Crystal & Symmetry & System & Method & Remark & Result \\
\hline
ZnCrF5 & No. 15 & - & r2SCAN+U & - & Cr magnetic moment 2.40 μ_B \\
Mg3Rh3Ga & No. 65 & - & r2SCAN & - & ε2^inter(0.5 eV) 39; ε2^inter(0.75 eV) 26; ε2^inter(1 eV) 16; ε2^inter(1.25 eV) 16; ε2^inter(1.5 eV) 18; ε2^inter(2 eV) 16 \\
Rb3SmP2S8 & No. 4 & (1 0 -2) surface, Rb termination above 2 S, S (out of PS2), Rb, PS (out of PS2) and P, from the bulk band edges & r2SCAN+rVV10 & 4f levels left out & surface EA 2.25 eV \\
LaEr2NC2 & No. 164 & - & MACE-MPA-0 (machine-learned potential) & - & stiffness matrix element C44 34.91 GPa; Poisson's ratio (Voigt–Reuss–Hill average) 0.309; isotropic aggregate VP 4.375 km/s; aggregate shear-wave velocity VS 2.299 km/s; Debye temperature from elastic constants 299.2 K \\
Ba2CuAu & No. 26 & - & r2SCAN & - & DOS at EF with SOC 0.62 per eV per atom \\
Ca13Ga14 & C2/m & - & r2SCAN & - & E_form -0.52 eV atom⁻¹ \\
La2AsN & No. 123 & uniaxial [110] strain of +1.2% & SevenNet-0 (machine-learned potential) & - & average volume per atom 24.6 Å3/atom \\
digallium trisulfide (Ga2S3) & No. 44 & +1% (001) biaxial strain & LDA & - & strain energy per atom 0.818 meV/atom; mean in-plane normal stress in the tension-positive convention 0.792 GPa \\